DFT results

BaMnV2O8 (space group No. 12) / r2SCAN+U / electron density of states mass: 3.8 m_e / effective density of conduction states at 300 K: 1.8e+20 per cm³ / distance to the next conduction band of its spin: 0.11 eV / distance to the conduction bottom of the other spin: 0.37 eV / hole mass: 2.6 m_e / hole density of states mass: 4.1 m_e
NaBe2(BO3)F2 (space group No. 5) / r²SCAN / electron density of states mass: 0.61 m_e / effective density of conduction states at 300 K: 1.2e+19 per cm³ / distance to the next conduction band: 1.85 eV / hole mass: 4.3 m_e / hole density of states mass: 6.3 m_e / effective density of valence states at 300 K: 3.9e+20 per cm³
BaLaScO4 (space group No. 107) / r²SCAN / electron density of states mass: 0.68 m_e / effective density of conduction states at 300 K: 1.4e+19 per cm³ / distance to the next conduction band: 0.61 eV / hole mass: 1.6 m_e / hole density of states mass: 5.9 m_e / effective density of valence states at 300 K: 3.6e+20 per cm³
EuBr3·6H2O (space group No. 13) / r2SCAN+rVV10 / electron density of states mass: 17 m_e / effective density of conduction states at 300 K: 1.8e+21 per cm³ / distance to the next conduction band of its spin: 0.00 eV / distance to the conduction bottom of the other spin: 3.98 eV / hole mass: 7.6 m_e / hole density of states mass: 5.9 m_e
Ni(NH3)2Br2 (space group No. 12) / r2SCAN+U+rVV10 / electron density of states mass: 7.9 m_e / effective density of conduction states at 300 K: 5.6e+20 per cm³ / distance to the next conduction band of its spin: 0.57 eV / hole mass: 3.3 m_e / hole density of states mass: 6.3 m_e / effective density of valence states at 300 K: 4e+20 per cm³
CrNbVO6 (space group No. 102) / r2SCAN+U / electron density of states mass: 2.4 m_e / effective density of conduction states at 300 K: 9.1e+19 per cm³ / distance to the next conduction band of its spin: 0.33 eV / distance to the conduction bottom of the other spin: 0.84 eV / hole mass: 3.4 m_e / hole density of states mass: 8.4 m_e
GaHfMoO6 (space group No. 102) / r2SCAN+U / electron density of states mass: 11 m_e / effective density of conduction states at 300 K: 9e+20 per cm³ / distance to the next conduction band of its spin: 0.07 eV / hole mass: 6.0 m_e / hole density of states mass: 9.9 m_e / effective density of valence states at 300 K: 7.9e+20 per cm³
monoclinic InPO4·2H2O / r²SCAN / electron density of states mass: 0.51 m_e / effective density of conduction states at 300 K: 9e+18 per cm³ / distance to the next conduction band: 1.17 eV / hole mass: 15 m_e / hole density of states mass: 12 m_e / effective density of valence states at 300 K: 1.1e+21 per cm³
RbCaCrO4 (space group No. 11) / r2SCAN+U / electron density of states mass: 3.6 m_e / effective density of conduction states at 300 K: 1.7e+20 per cm³ / distance to the next conduction band of its spin: 0.16 eV / distance to the conduction bottom of the other spin: 0.81 eV / hole mass: 11 m_e / hole density of states mass: 8.6 m_e
SrBi2F8 (space group No. 12) / r²SCAN / electron density of states mass: 1.5 m_e / effective density of conduction states at 300 K: 4.5e+19 per cm³ / distance to the next conduction band: 1.12 eV / hole mass: 2.0 m_e / hole density of states mass: 3.2 m_e / effective density of valence states at 300 K: 1.4e+20 per cm³
GeTe2F12 (space group No. 58) / r²SCAN / electron density of states mass: 1.7 m_e / effective density of conduction states at 300 K: 5.7e+19 per cm³ / distance to the next conduction band: 0.17 eV / hole mass: 3.3 m_e / hole density of states mass: 5.4 m_e / effective density of valence states at 300 K: 3.2e+20 per cm³
ScWN3 (space group R3c) / r²SCAN / electron density of states mass: 2.5 m_e / effective density of conduction states at 300 K: 9.8e+19 per cm³ / distance to the next conduction band: 0.13 eV / hole mass: 1.8 m_e / hole density of states mass: 9.8 m_e / effective density of valence states at 300 K: 7.7e+20 per cm³
SrYbH2Cl2 (space group P4mm) / r²SCAN / electron density of states mass: 0.59 m_e / effective density of conduction states at 300 K: 1.1e+19 per cm³ / distance to the next conduction band: 0.85 eV / distance to the next valence band: 0.00 eV
NaNpGeO5 (space group No. 15) / r²SCAN / electron density of states mass: 15 m_e / effective density of conduction states at 300 K: 1.4e+21 per cm³ / distance to the next conduction band of its spin: 0.05 eV / hole mass: 15 m_e / hole density of states mass: 18 m_e / effective density of valence states at 300 K: 1.9e+21 per cm³
CaIn2F6 (space group C2/c) / r²SCAN / electron density of states mass: 3.4 m_e / effective density of conduction states at 300 K: 1.6e+20 per cm³ / distance to the next conduction band: 0.00 eV / hole mass: 2.6 m_e / hole density of states mass: 4.1 m_e / effective density of valence states at 300 K: 2.1e+20 per cm³
Tl2ZnSnS4 (space group No. 121) / r2SCAN+rVV10 / electron density of states mass: 0.40 m_e / effective density of conduction states at 300 K: 6.4e+18 per cm³ / distance to the next conduction band: 1.67 eV / hole mass: 0.64 m_e / hole density of states mass: 0.90 m_e / effective density of valence states at 300 K: 2.1e+19 per cm³
ordered Ba0.5Ca0.5SnO3 (space group No. 31) / r²SCAN / electron density of states mass: 0.34 m_e / effective density of conduction states at 300 K: 5e+18 per cm³ / distance to the next conduction band: 2.74 eV / hole mass: 3.7 m_e / hole density of states mass: 8.3 m_e / effective density of valence states at 300 K: 6e+20 per cm³
spiroffite-type Co2Te3O8 / r2SCAN+U / electron density of states mass: 4.4 m_e / effective density of conduction states at 300 K: 2.3e+20 per cm³ / distance to the next conduction band of its spin: 0.00 eV / hole mass: 6.8 m_e / hole density of states mass: 6.1 m_e / effective density of valence states at 300 K: 3.7e+20 per cm³
KLuS2 (space group No. 166) / r²SCAN / electron density of states mass: 1.4 m_e / effective density of conduction states at 300 K: 4.1e+19 per cm³ / distance to the next conduction band: 2.60 eV / hole mass: 0.81 m_e / hole density of states mass: 1.7 m_e / effective density of valence states at 300 K: 5.4e+19 per cm³
C13H13BrO3S (space group No. 2) / r2SCAN+rVV10 / electron density of states mass: 5.8 m_e / effective density of conduction states at 300 K: 3.5e+20 per cm³ / distance to the next conduction band: 0.01 eV / hole mass: 7.0 m_e / hole density of states mass: 6.8 m_e / effective density of valence states at 300 K: 4.5e+20 per cm³
SrLu2F8 (space group C2/m) / r²SCAN / electron density of states mass: 0.65 m_e / effective density of conduction states at 300 K: 1.3e+19 per cm³ / distance to the next conduction band: 1.06 eV / hole mass: 6.7 m_e / hole density of states mass: 6.7 m_e / effective density of valence states at 300 K: 4.3e+20 per cm³
Rb2LiUSe4 (space group No. 10) / r2SCAN+rVV10 / electron density of states mass: 9.7 m_e / effective density of conduction states at 300 K: 7.6e+20 per cm³ / distance to the next conduction band of its spin: 0.00 eV / hole mass: 2.2 m_e / hole density of states mass: 4.3 m_e / effective density of valence states at 300 K: 2.3e+20 per cm³
NaTaTeO6 (space group P-31c) / r²SCAN / electron density of states mass: 1.2 m_e / effective density of conduction states at 300 K: 3.3e+19 per cm³ / distance to the next conduction band: 0.00 eV / hole mass: 6.2 m_e / hole density of states mass: 18 m_e / effective density of valence states at 300 K: 1.9e+21 per cm³
C12H8CuN5S2 (space group P-1) / r2SCAN+rVV10 / electron density of states mass: 4.5 m_e / effective density of conduction states at 300 K: 2.4e+20 per cm³ / distance to the next conduction band: 0.09 eV / hole mass: 9.9 m_e / hole density of states mass: 7.4 m_e / effective density of valence states at 300 K: 5.1e+20 per cm³
La3VO6 (space group No. 36) / r2SCAN+U / electron density of states mass: 1.4 m_e / effective density of conduction states at 300 K: 4.2e+19 per cm³ / distance to the next conduction band of its spin: 0.35 eV / distance to the conduction bottom of the other spin: 0.35 eV / hole mass: 15 m_e / hole density of states mass: 5.9 m_e
CsRbWF6 (space group No. 163) / r2SCAN+U / electron density of states mass: 9.6 m_e / effective density of conduction states at 300 K: 7.4e+20 per cm³ / distance to the next conduction band of its spin: 0.00 eV / distance to the conduction bottom of the other spin: 0.93 eV / hole density of states mass: 20 m_e / effective density of valence states at 300 K: 2.3e+21 per cm³
Fr2YbAgCl6 (space group No. 225) / r2SCAN+rVV10 / electron density of states mass: 5.6 m_e / effective density of conduction states at 300 K: 3.3e+20 per cm³ / distance to the next conduction band of its spin: 4.11 eV / hole mass: 1.1 m_e / hole density of states mass: 5.8 m_e / effective density of valence states at 300 K: 3.5e+20 per cm³
C17H18N2O2 (space group No. 2) / r2SCAN+rVV10 / electron density of states mass: 2.4 m_e / effective density of conduction states at 300 K: 9.1e+19 per cm³ / distance to the next conduction band: 0.10 eV / hole mass: 14 m_e / hole density of states mass: 9.5 m_e / effective density of valence states at 300 K: 7.4e+20 per cm³
Na3Sr3TcO8 (space group No. 166) / r²SCAN / electron density of states mass: 11 m_e / effective density of conduction states at 300 K: 8.8e+20 per cm³ / distance to the next conduction band: 0.00 eV / hole mass: 3.2 m_e / hole density of states mass: 5.6 m_e / effective density of valence states at 300 K: 3.3e+20 per cm³
Li2Se2O7 (space group Pnma) / r²SCAN / electron density of states mass: 0.80 m_e / effective density of conduction states at 300 K: 1.8e+19 per cm³ / distance to the next conduction band: 0.40 eV / hole mass: 7.9 m_e / hole density of states mass: 11 m_e / effective density of valence states at 300 K: 9.4e+20 per cm³
Cu3(PO4)2 (space group No. 164) / r²SCAN / electron density of states mass: 10 m_e / effective density of conduction states at 300 K: 8.2e+20 per cm³ / distance to the next conduction band of its spin: 0.07 eV / distance to the conduction bottom of the other spin: 2.80 eV / hole mass: 2.8 m_e / hole density of states mass: 2.0 m_e
Cr2(CN2)3 (space group No. 167) / r²SCAN / electron density of states mass: 4.4 m_e / effective density of conduction states at 300 K: 2.3e+20 per cm³ / distance to the next conduction band of its spin: 0.00 eV / distance to the conduction bottom of the other spin: 0.23 eV / hole mass: 1.1 m_e / hole density of states mass: 3.5 m_e